DFT results

- Sr2Bi2O7 (Imma), at 300 K: r2SCAN meta-GGA lattice thermal conductivity 2.0 W/(m K), isotopically pure lattice thermal conductivity 2.0 W/(m K), lattice thermal conductivity in 100 nm grains 1.5 W/(m K), lattice thermal diffusivity 0.90 mm²/s, isochoric heat capacity 2.25 MJ/(m³ K), heat capacity weighted anharmonic linewidth percent of frequency 5.8
- Sn2TeSe3 (Pm), at 300 K: r2SCAN+rVV10 lattice thermal conductivity (a) 0.97 W/(m K), lattice thermal conductivity (b) 5.7 W/(m K), lattice thermal conductivity (c) 5.9 W/(m K)
- AuCrSe<sub>4</sub> (No. 10), for T = 600 K: r2SCAN meta-GGA lattice thermal conductivity 5.5 W/(m K), isotopically pure lattice thermal conductivity 5.6 W/(m K), lattice thermal conductivity in 100 nm grains 4.0 W/(m K), lattice thermal diffusivity 3.1 mm²/s, isochoric heat capacity 1.80 MJ/(m³ K), heat capacity weighted anharmonic linewidth percent of frequency 1.7
- Ba<sub>3</sub>GaN<sub>3</sub> (No. 176), for T = 600 K: r2SCAN meta-GGA lattice thermal conductivity 1.3 W/(m K), isotopically pure lattice thermal conductivity 1.3 W/(m K), lattice thermal conductivity in 100 nm grains 1.0 W/(m K), lattice thermal diffusivity 0.72 mm²/s, isochoric heat capacity 1.75 MJ/(m³ K), heat capacity weighted anharmonic linewidth percent of frequency 7.5
- LiO<sub>4</sub>PSr (No. 169), for T = 300 K: r2SCAN meta-GGA lattice thermal conductivity 1.7 W/(m K), isotopically pure lattice thermal conductivity 1.7 W/(m K), lattice thermal conductivity in 100 nm grains 1.4 W/(m K), lattice thermal diffusivity 0.76 mm²/s, isochoric heat capacity 2.23 MJ/(m³ K), heat capacity weighted anharmonic linewidth percent of frequency 3.1
- Ge<sub>3</sub>Mn<sub>2</sub>O<sub>8</sub> (No. 12), for T = 300 K: r2SCAN+U lattice thermal conductivity (a) 9.5 W/(m K), lattice thermal conductivity (b) 11 W/(m K), lattice thermal conductivity (c) 14 W/(m K)
- Ag<sub>2</sub>CoCr<sub>2</sub>S<sub>6</sub> (No. 12), for T = 600 K: r2SCAN meta-GGA (remark: metallic, and in good metals electrons carry most of the heat; the lattice part leaves out scattering by electrons, so may be too high) lattice thermal conductivity 3.0 W/(m K), isotopically pure lattice thermal conductivity 3.0 W/(m K), lattice thermal conductivity in 100 nm grains 2.5 W/(m K), lattice thermal diffusivity 1.4 mm²/s, isochoric heat capacity 2.07 MJ/(m³ K), heat capacity weighted anharmonic linewidth percent of frequency 5.3
- BiCuO<sub>3</sub> (No. 62), for T = 600 K: r2SCAN meta-GGA lattice thermal conductivity 2.4 W/(m K), isotopically pure lattice thermal conductivity 2.4 W/(m K), lattice thermal conductivity in 100 nm grains 1.9 W/(m K), lattice thermal diffusivity 0.89 mm²/s, isochoric heat capacity 2.67 MJ/(m³ K), heat capacity weighted anharmonic linewidth percent of frequency 4.1
- Ni<sub>3</sub>S<sub>8</sub>Ta<sub>2</sub> (No. 55), for T = 600 K: r2SCAN meta-GGA lattice thermal conductivity 7.6 W/(m K), isotopically pure lattice thermal conductivity 7.7 W/(m K), lattice thermal conductivity in 100 nm grains 5.0 W/(m K), lattice thermal diffusivity 3.6 mm²/s, isochoric heat capacity 2.11 MJ/(m³ K), heat capacity weighted anharmonic linewidth percent of frequency 1.5
- O<sub>7</sub>Pd<sub>2</sub>Y<sub>2</sub> (No. 227), for T = 300 K: r2SCAN meta-GGA lattice thermal conductivity 15 W/(m K), isotopically pure lattice thermal conductivity 15 W/(m K), lattice thermal conductivity in 100 nm grains 6.5 W/(m K), lattice thermal diffusivity 5.6 mm²/s, isochoric heat capacity 2.62 MJ/(m³ K), heat capacity weighted anharmonic linewidth percent of frequency 1.5
- AlFO<sub>3</sub>Sr<sub>2</sub> (No. 129), for T = 300 K: r2SCAN meta-GGA lattice thermal conductivity (a) 8.6 W/(m K), lattice thermal conductivity (b) 8.6 W/(m K), lattice thermal conductivity (c) 2.9 W/(m K)
- antiperovskite Mn4N (Pm-3m), at 600 K: r2SCAN meta-GGA (remark: metallic, and in good metals electrons carry most of the heat; the lattice part leaves out scattering by electrons, so may be too high) lattice thermal conductivity 8.8 W/(m K), isotopically pure lattice thermal conductivity 8.8 W/(m K), lattice thermal conductivity in 100 nm grains 7.1 W/(m K), lattice thermal diffusivity 2.8 mm²/s, isochoric heat capacity 3.16 MJ/(m³ K), heat capacity weighted anharmonic linewidth percent of frequency 1.3
- InO (No. 139), for T = 600 K: r2SCAN meta-GGA lattice thermal conductivity 10 W/(m K), isotopically pure lattice thermal conductivity 10 W/(m K), lattice thermal conductivity in 100 nm grains 6.6 W/(m K), lattice thermal diffusivity 4.8 mm²/s, isochoric heat capacity 2.17 MJ/(m³ K), heat capacity weighted anharmonic linewidth percent of frequency 4.2
- Na<sub>2</sub>O<sub>12</sub>P<sub>4</sub>Sr (No. 125), for T = 300 K: r2SCAN meta-GGA lattice thermal conductivity (a) 2.0 W/(m K), lattice thermal conductivity (b) 2.0 W/(m K)
- Li<sub>6</sub>Nb<sub>2</sub>O<sub>11</sub>Sr<sub>3</sub> (No. 51), for T = 300 K: r2SCAN meta-GGA lattice thermal conductivity 2.3 W/(m K), isotopically pure lattice thermal conductivity 2.3 W/(m K), lattice thermal conductivity in 100 nm grains 2.0 W/(m K), lattice thermal diffusivity 0.84 mm²/s, isochoric heat capacity 2.76 MJ/(m³ K), heat capacity weighted anharmonic linewidth percent of frequency 4.9
- Ba3PdSn2O9 (P-3m1), at 300 K: r2SCAN meta-GGA lattice thermal conductivity 2.7 W/(m K), isotopically pure lattice thermal conductivity 2.7 W/(m K), lattice thermal conductivity in 100 nm grains 2.4 W/(m K), lattice thermal diffusivity 1.1 mm²/s, isochoric heat capacity 2.52 MJ/(m³ K), heat capacity weighted anharmonic linewidth percent of frequency 5.1